{"compound": "Ag2InGaO4", "space_group": "C2/m", "method": "r2SCANh, of the electrons alone, at long wavelengths", "n_max − n_min": 0.088, "refractive index": 2.235}